Simulation summary

With r2SCAN+U and PBEsol+U, we obtain for Ba2CoO4 [Pnma] a wavenumber ν̃ of the most intense IR line of 649 cm^-1, an IIR of the strongest band of 783 km/mol, a total infrared intensity of 3920 km/mol and a highest polar LO phonon frequency of 726 cm^-1. With r2SCAN+rVV10 and r2SCAN, we obtain for CaLa2Te4 [I-42d] a wavenumber ν̃ of the most intense IR line of 103 cm^-1, an IIR of the strongest band of 422 km/mol, a total infrared intensity of 1974 km/mol and a highest polar LO phonon frequency of 190 cm^-1. With r2SCAN, we obtain for RbLaSi(CN2)4 [I-4] a wavenumber ν̃ of the most intense IR line of 2176 cm^-1, an IIR of the strongest band of 11163 km/mol, a total infrared intensity of 17424 km/mol and a highest polar LO phonon frequency of 2256 cm^-1. With r2SCAN+rVV10 and r2SCAN, we obtain for In2Se3 (diindium triselenide) [Cc] a wavenumber ν̃ of the most intense IR line of 181 cm^-1, an IIR of the strongest band of 176 km/mol, a total infrared intensity of 858 km/mol and a highest polar LO phonon frequency of 249 cm^-1. With r2SCAN+rVV10 and r2SCAN, we obtain for Sr3P4 [Fdd2] a wavenumber ν̃ of the most intense IR line of 188 cm^-1, an IIR of the strongest band of 286 km/mol, a total infrared intensity of 2215 km/mol and a highest polar LO phonon frequency of 412 cm^-1. Calculations on Li3TaO4 (lithium orthotantalate) [P2/c] with r2SCAN yield a wavenumber ν̃ of the most intense IR line of 282 cm^-1, an IIR of the strongest band of 580 km/mol, a total infrared intensity of 6087 km/mol and a highest polar LO phonon frequency of 830 cm^-1. With r2SCAN+U, we obtain for Na2NiO2 [Cmc21] a wavenumber ν̃ of the most intense IR line of 539 cm^-1, an IIR of the strongest band of 857 km/mol, a total infrared intensity of 1606 km/mol and a highest polar LO phonon frequency of 678 cm^-1. Calculations on Mg(NH3)2Br2 [Pnma] with r2SCAN+rVV10 and r2SCAN yield a wavenumber ν̃ of the most intense IR line of 1283 cm^-1, an IIR of the strongest band of 361 km/mol, a total infrared intensity of 3053 km/mol and a highest polar LO phonon frequency of 3521 cm^-1. With r2SCAN, we obtain for RuPSe [P21/c] a wavenumber ν̃ of the most intense IR line of 315 cm^-1, an IIR of the strongest band of 578 km/mol, a total infrared intensity of 2073 km/mol and a highest polar LO phonon frequency of 411 cm^-1. With r2SCAN+rVV10 and r2SCAN, we obtain for RbBiS2 [R-3m] a wavenumber ν̃ of the most intense IR line of 125 cm^-1, an IIR of the strongest band of 1559 km/mol, a total infrared intensity of 2139 km/mol and a highest polar LO phonon frequency of 269 cm^-1. With r2SCAN+U and HSE06, we obtain for Ba3Mn2PtO9 [R-3m] a wavenumber ν̃ of the most intense IR line of 516 cm^-1, an IIR of the strongest band of 4223 km/mol, a total infrared intensity of 14783 km/mol and a highest polar LO phonon frequency of 737 cm^-1. With r2SCAN, we obtain for MgWO4 (magnesium tungsten oxide) [Pbcn] a wavenumber ν̃ of the most intense IR line of 751 cm^-1, an IIR of the strongest band of 902 km/mol, a total infrared intensity of 5928 km/mol and a highest polar LO phonon frequency of 894 cm^-1. Calculations on LiScO2 (lithium scandate) [I4_1/amd] with r2SCAN yield a wavenumber ν̃ of the most intense IR line of 310 cm^-1, an IIR of the strongest band of 1461 km/mol, a total infrared intensity of 3818 km/mol and a highest polar LO phonon frequency of 767 cm^-1. Calculations on YFeSbO6 [P312] with r2SCAN+U and PBEsol+U yield a wavenumber ν̃ of the most intense IR line of 470 cm^-1, an IIR of the strongest band of 3075 km/mol, a total infrared intensity of 7734 km/mol and a highest polar LO phonon frequency of 667 cm^-1. Calculations on CaAuF5 [P-1] with r2SCAN yield a wavenumber ν̃ of the most intense IR line of 595 cm^-1, an IIR of the strongest band of 391 km/mol, a total infrared intensity of 1568 km/mol and a highest polar LO phonon frequency of 657 cm^-1. With r2SCAN, we obtain for Ca3GeS4 [Pmm2] a wavenumber ν̃ of the most intense IR line of 242 cm^-1, an IIR of the strongest band of 869 km/mol, a total infrared intensity of 4472 km/mol and a highest polar LO phonon frequency of 332 cm^-1. With r2SCAN, we obtain for Zn2Si2AsP3 [C2] a wavenumber ν̃ of the most intense IR line of 484 cm^-1, an IIR of the strongest band of 598 km/mol, a total infrared intensity of 2401 km/mol and a highest polar LO phonon frequency of 505 cm^-1. With r2SCAN+rVV10 and PBEsol+U, we obtain for Bi4MnSe7 [C2/m] a wavenumber ν̃ of the most intense IR line of 61 cm^-1, an IIR of the strongest band of 2224 km/mol, a total infrared intensity of 6345 km/mol and a highest polar LO phonon frequency of 229 cm^-1. With r2SCAN, we obtain for AgHgVO4 [C2] a wavenumber ν̃ of the most intense IR line of 796 cm^-1, an IIR of the strongest band of 1529 km/mol, a total infrared intensity of 5588 km/mol and a highest polar LO phonon frequency of 889 cm^-1. With r2SCAN+rVV10 and r2SCAN, we obtain for BiGaTe [Pm] a wavenumber ν̃ of the most intense IR line of 176 cm^-1, an IIR of the strongest band of 92.9 km/mol, a total infrared intensity of 290 km/mol and a highest polar LO phonon frequency of 234 cm^-1. Calculations on Zr7O11N2 [P1] with r2SCAN yield a wavenumber ν̃ of the most intense IR line of 400 cm^-1, an IIR of the strongest band of 1653 km/mol, a total infrared intensity of 27702 km/mol and a highest polar LO phonon frequency of 784 cm^-1. With r2SCAN, we obtain for Lu2Zr2O7 [C2/m] a wavenumber ν̃ of the most intense IR line of 504 cm^-1, an IIR of the strongest band of 2287 km/mol, a total infrared intensity of 10979 km/mol and a highest polar LO phonon frequency of 936 cm^-1. Calculations on La2CuMnO6 [C2/m] with r2SCAN+U and HSE06 yield a wavenumber ν̃ of the most intense IR line of 553 cm^-1, an IIR of the strongest band of 1429 km/mol, a total infrared intensity of 10333 km/mol and a highest polar LO phonon frequency of 711 cm^-1. Calculations on Cu4TiTe4 [I-42m] with r2SCAN yield a wavenumber ν̃ of the most intense IR line of 277 cm^-1, an IIR of the strongest band of 190 km/mol, a total infrared intensity of 408 km/mol and a highest polar LO phonon frequency of 285 cm^-1.